First-principles data

L12 TiPd3 (space group Pm-3m), -3.6% uniaxial strain along [111] by WC+SOC -> N(E) within ~0.2 eV of EF 0.592 states/eV per atom, average Fermi velocity 2.073 10⁵ m/s
ScNiF6 (space group R-3, #148) by optB86b-vdW -> N(E) within ~0.2 eV of EF 0.561 states/eV per atom, spin polarisation in the vicinity of the Fermi level 99.98 %, max. atomic spin moment ms 0.808 μ_B
TaGe2 (space group P6222), at 10 GPa by DFT (PBEsol) -> N(E) within ~0.2 eV of EF 0.358 states/eV per atom
TaSi3C4 (space group Amm2) by DFT-LDA -> N(E) within ~0.2 eV of EF 0.257 states/eV per atom
LaScSe2 (space group R-3m) by r2SCAN meta-GGA -> N(E) within ~0.2 eV of EF 0.581 states/eV per atom, average Fermi velocity 5.479 10⁵ m/s
MnSe (space group P63/mmc, #194) by DFT (PBEsol) (remark: not the ground state) -> N(E) within ~0.2 eV of EF 0.800 states/eV per atom, average Fermi velocity 3.813 10⁵ m/s, spin polarisation in the vicinity of the Fermi level -8.60 %, Voigt–Reuss–Hill shear modulus 31.95 GPa, aggregate Young's modulus Y (VRH) 78.53 GPa, elastic stiffness coefficient c11 89.04 GPa
MoSi2-type Ti2Pd, (110) plane strained biaxially by +1.5%, remaining dimensions unchanged by vdW-DF3-opt2 -> N(E) within ~0.2 eV of EF 0.666 states/eV per atom, average Fermi velocity 3.934 10⁵ m/s, strain energy 7.235 meV/atom, avg. in-plane stress (+ = tension) 4.694 GPa
CuIn3 (010) (space group P21/m, #11), 7.9 Å slab by DFT (PBEsol) (remark: doubtful) -> N(E) within ~0.2 eV of EF 0.456 states/eV per atom